Calculated properties

| Formula | Space group | Theory | Result |
|---|---|---|---|
| AgRhTi | C2/c | hybrid DFT (HSE06) | unit cell volume (Z = 4) 185.1 Å³; volume per atom 15.43 Å³ |
| C28H30MnN6O8S2 | P-1 | r2SCAN+rVV10 | unit cell volume (75 atoms) 758.2 Å³ |
| Co9TiTa2 | P-3m1 | DFT (r2SCAN) | cell volume V 137.8 Å³; number of atoms in the cell 12 |
| silver antimony sulfide (AgSbS2) | R-3 | r2SCAN+rVV10 | volume of the conventional unit cell (hexagonal axes, Z = 18) 1634 Å³ |
| Mo3WS8 | P-6m2 | DFT (LDA) | conventional cell volume 202.1 Å³; number of formula units Z 1 |
| In2TiGe | I4/mmm | DFT (r2SCAN) | volume of the conventional unit cell (8 atoms) 155.4 Å³ |
| alpha-cesium lead bromide | - | PW91 | cell volume V 215.9 Å³; number of atoms in the cell 5 |
| Mn3TlO6 | C2/m | r2SCAN+rVV10 | volume of the conventional unit cell 249.0 Å³; number of formula units Z 2 |
| CoFe4V | P4/mmm | DFT (r2SCAN) | unit cell volume 71.10 Å³; number of atoms in the cell 6; volume per atom 11.85 Å³ |
| PbBeZn2Se4 | P3m1 | hybrid DFT (HSE06) | unit cell volume (Z = 1) 196.6 Å³; volume per atom 24.58 Å³ |
| double perovskite barium magnesium tungstate | - | DFT (r2SCAN) | unit-cell volume 533.6 Å³; number of formula units Z 4 |
| CaScSb2 | I4/mmm | PET-OMat-S (machine-learned potential) | cell volume V (16 atoms) 457.3 Å³ |
| CdZn4Se2Te3 | R3m | HISS+SOC | cell volume V (hexagonal axes) 818.0 Å³; number of formula units Z 3; volume per atom 27.27 Å³ |
| SrCa2N2 | Pbcn | DFT (r2SCAN) | volume of the unit cell (Z = 4) 370.2 Å³ |
| Zr2Sc2CsN5 | P21/m | DFT (r2SCAN) | conventional cell volume 310.4 Å³; number of formula units Z 2 |
| VRaF6 | C2/m | r2SCAN+U | unit cell volume (16 atoms) 238.4 Å³ |
| TlSb | F-43m | DFT (r2SCAN) | conventional cell volume 300.3 Å³; number of atoms in the cell 8 |
| α-beryllium sulfate | - | DFT (PBE) | cell volume (Z = 2) 147.7 Å³ |
| GaMgLi2 | P63/mmc | DFT (PBEsol) | conventional cell volume 149.7 Å³; number of formula units Z 2; volume per atom 18.71 Å³ |
| GaScYN3 | P3m1 | DFT (PBEsol) | volume of the unit cell 69.49 Å³; number of atoms in the cell 6 |
| CrCsP2Se7 | C2 | DFT (PBE) | unit cell volume 699.9 Å³; number of atoms in the cell 22 |
| Ge3Si2C3 | Fmm2 | DFT (LDA) | cell volume (Z = 4) 412.1 Å³; volume per atom 12.88 Å³ |
| WB4 | P63/mmc | hybrid DFT (HSE06) | unit cell volume 81.83 Å³; number of formula units Z 2 |
| RuVTiC | P-3m1 | MACE-MPA-0 (machine-learned potential) | cell volume V 97.56 Å³; number of atoms in the cell 8; volume per atom 12.19 Å³ |